compound  space group  functional  result
Ru2ZnSn  No. 123  DFT-PBEsol  unit cell volume 58.71 Å³; number of formula units Z 1; volume per atom 14.68 Å³
CsGdZnTe3  No. 63  HSEsol  unit cell volume 861.4 Å³; number of atoms in the cell 24